{"compound": "ZrNb2TaS8", "space_group": "P3m1", "method": "HSE06+D3(BJ)", "remark": "doubtful: the cells may be in different spin or electronic states, so their differences needn't come from the stated change", "density of states N(E) averaged over approximately EF ± 0.4 eV [states/eV per atom]": 0.449}
{"compound": "monolayer ZrSe2/TiN(110) interface", "method": "r²SCAN+rVV10 with HSE06 band edges", "remark": "this method failed a lab check: a barrier's change between two contacts, against spectra", "n-SBH [eV]": 0.205, "p-SBH [eV]": 0.837}
{"compound": "Sn2TiZrS8", "space_group": "No. 12", "method": "TM", "remark": "doubtful", "harmonic mean of the directional hole effective masses [m₀]": 0.403}
{"compound": "BeGdKSe3", "space_group": "No. 63", "method": "r²SCAN+rVV10 shifted to the HSE06 gap", "static index of refraction (electronic only)": 2.29, "ion-clamped dielectric constant": 5.24, "optical constant n at 589 nm": 2.42, "long-wavelength birefringence": 0.136, "birefringence (λ = 589 nm)": 0.186, "Abbe number (νd)": 12}
{"compound": "Zr2K2O5", "space_group": "No. 52", "method": "r²SCAN", "absolute value of eQV_zz/h at the zirconium nucleus [MHz]": 19.6, "maximum zirconium nuclear quadrupole resonance (NQR) frequency [MHz]": 5.71}
{"compound": "Al3Nb5", "space_group": "No. 65", "system": "keeping the Nb5In3 lattice", "method": "r²SCAN", "lowest Γ-point phonon frequency excluding acoustic modes (imaginary reported as negative) [1/cm]": 121.4}
{"compound": "LiLu(CO3)2", "space_group": "R-3", "method": "r²SCAN", "main component Vzz of the EFG tensor at Li [×10²¹ V/m²]": -0.043, "asymmetry parameter η of the Li EFG tensor": 0.00, "absolute value of eQV_zz/h at the lithium nucleus [MHz]": 0.042, "maximum lithium nuclear quadrupole resonance (NQR) frequency [MHz]": 0.021, "main component Vzz of the EFG tensor at Lu [×10²¹ V/m²]": -8.37, "asymmetry parameter η of the Lu EFG tensor": 0.00}
{"compound": "Ni7Mn", "space_group": "No. 65", "method": "GGA-PBEsol", "volume [A^3/atom]": 11}